## ScHf₂N₃ (space group No. 164)
r²SCAN, quasi-harmonic to first order, at constant pressure, with the electrons' part, if any results
heat capacity at constant pressure at 300 K by r2SCAN: 119.4 J/(mol K)

## NaCaYCdF₈ (space group No. 119)
r²SCAN, quasi-harmonic to first order, at constant pressure, with the electrons' part, if any results
heat capacity at constant pressure at 300 K by r2SCAN: 274 J/(mol K)

## Sc₂SnC MAX phase
r²SCAN, quasi-harmonic to first order, at constant pressure, with the electrons' part, if any results
heat capacity at constant pressure at 300 K by r2SCAN: 87.6 J/(mol K)

## Y₂NiZn (space group No. 38)
r²SCAN, quasi-harmonic to first order, at constant pressure, with the electrons' part, if any results
heat capacity at constant pressure at 300 K by r2SCAN: 100.4 J/(mol K)